When a Mg vacancy defect in ordered Mg<sub>0.5</sub>Cd<sub>0.5</sub>O (space group #166) is calculated with r2SCAN with HSE06 band edges, the (2-/-) level relative to the valence band maximum is 1.10 eV and the (2-/-) level's depth below the conduction band minimum is 1.83 eV.